Simulation summary

ordered Cd0.5Zn0.5Te (R3m, no. 160), Te monovacancy, Wyck. 3a, frac. coords. 0 0 0.62, most defect-favoring growth limit by r²SCAN+rVV10 with HSE06 band edges => charge-state +2 formation energy (EF at the VB maximum) 0.51 eV, charge-state 0 formation energy (EF at the VB maximum) 1.14 eV, charge-state -1 formation energy (EF at the VB maximum) 2.82 eV, charge-state -2 formation energy (EF at the VB maximum) 4.19 eV, charge-state -3 formation energy (EF at the VB maximum) 6.79 eV
K2WBr4F2 (C2/m, no. 12) by r²SCAN+U+rVV10 => conduction-band effective mass 38.00 m₀
In5NP3As (Imm2, no. 44), -3% strain along the [100] axis, no transverse cell relaxation by r2SCAN meta-GGA => mean NN distance 2.438 Å, smallest first-neighbour distance of nitrogen 2.240 Å, d_max from N to its first coordination shell 2.271 Å
ordered BeGeAs0.5P1.5 (C2, no. 5), P monovacancy, site multiplicity 2, Wyckoff letter b, coordinates 0, 0.78, 0.5 by r²SCAN with HSE06 band edges => emission FWHM at room temperature for electron capture in charge state +1 0.23 eV
V3Fe4Zn (R-3m, no. 166) by r2SCAN meta-GGA => computed band gap 0.00 eV
iron(III) tantalate (FeTaO4) (P2/c, no. 13), (010) slab, terminated by 2 O over Fe, from the bulk band edges by r²SCAN+U => surface EA 4.65 eV
Y2O(CN2)2 (C2/c) by r2SCAN meta-GGA => √⟨u²⟩ per Cartesian component for Y at 298 K 0.070 Å, √⟨u²⟩ per Cartesian component for C at 298 K 0.079 Å, √⟨u²⟩ per Cartesian component for O at 298 K 0.077 Å, √⟨u²⟩ per Cartesian component for N at 298 K 0.089 Å
YAgS2 (100) (C2, no. 5), thickness t = 16.6 Å by HSE06 hybrid DFT => valence band maximum below the vacuum level 6.64 eV
ordered TiMnCoGe0.5Si0.5 (P-4m2, no. 115) by r2SCAN meta-GGA => average QTAIM charge of Ti 1.31 e, average QTAIM charge of Mn -0.25 e, average QTAIM charge of Co -0.70 e, average QTAIM charge of Ge -0.44 e, average QTAIM charge of Si -0.27 e
Zn2FeInO5 (P6_3/mmc, no. 194) by HSE06 hybrid DFT => computed band gap 2.93 eV
BaZn(CO3)F2 (P6_3/m, no. 176), S-for-F substitution by r²SCAN with HSE06 band edges (remark: further charges may be stable) => transition level ε(+/3+) measured from the VBM 1.32 eV, transition level ε(+/3+) measured down from the CBM 5.83 eV, transition level ε(0/+) measured from the VBM 2.09 eV, transition level ε(0/+) measured down from the CBM 5.06 eV, transition level ε(-/0) measured from the VBM 3.04 eV, transition level ε(-/0) measured down from the CBM 4.10 eV
LaNi2SnGe (P4/nmm, no. 129) by r2SCAN meta-GGA => average QTAIM charge of La 1.54 e, average QTAIM charge of Ni -0.49 e, average QTAIM charge of Sn -0.07 e, average QTAIM charge of Ge -0.49 e
LiCuNpTe3 (Pmma) by r²SCAN+rVV10 => V/N 27.8 Å³ per atom
VMoPt2 (P4/mmm, no. 123) by r2SCAN meta-GGA => ΔHf -0.46 eV atom⁻¹
VRh6Ga (P4/mmm) by r2SCAN meta-GGA => unscreened Drude plasma energy 4.79 eV, unscreened plasma energy (minimum over polarisation directions) 3.98 eV, lowest plasmon energy 21.88 eV, Q_LSP (−ε′/ε″) at 633 nm 0.34, solar absorptivity of the opaque material 28 %, VLT (10 nm film) 8 %
ordered Na0.5K0.5In0.5Ga0.5F3 (F-43m, no. 216), shear strain of +3% between the [001] and [110] directions by rev-vdW-DF2 => E_strained − E_unstrained 0.515 meV/atom, tangential stress 0.521 GPa